DFT results

According to r2SCAN+rVV10, monoclinic Cs3In2As3 (cesium indium arsenide) (space group No. 12) (temperature: 300) has a lattice thermal conductivity along c at 300 K by the Boltzmann equation in r2SCAN of 0.31 W/(m K).
According to r2SCAN meta-GGA, Ca2TaNbO4F2 (space group Pm) (temperature: 300) has a lattice thermal conductivity along c at 300 K by the Boltzmann equation in r2SCAN of 2.38 W/(m K).
At the r2SCAN meta-GGA level, phenakite-type Be2GeO4 (temperature: 300) shows a lattice thermal conductivity along c at 300 K by the Boltzmann equation in r2SCAN of 41.08 W/(m K).
At the r2SCAN+rVV10 level, ScTe5 (space group P-1) (temperature: 300) shows a lattice thermal conductivity along c at 300 K by the Boltzmann equation in r2SCAN of 0.54 W/(m K).
According to r2SCAN meta-GGA, BeGa2GeN4 (space group Pmn21) (temperature: 300) has a lattice thermal conductivity along c at 300 K by the Boltzmann equation in r2SCAN of 70.60 W/(m K).
At the r2SCAN meta-GGA level, monoclinic SiTe2 (silicon ditelluride) (space group No. 14) (temperature: 300) shows a lattice thermal conductivity along c at 300 K by the Boltzmann equation in r2SCAN of 0.70 W/(m K).
According to r2SCAN meta-GGA, norbergite-type Al3BO6 (temperature: 300, grain: 20) has a lattice thermal conductivity along c at 300 K by the Boltzmann equation in r2SCAN of 14.35 W/(m K).
According to r2SCAN meta-GGA, monoclinic BiLa2NO3TeTh2 (space group No. 6) (temperature: 300) has a lattice thermal conductivity along c at 300 K by the Boltzmann equation in r2SCAN of 1.91 W/(m K).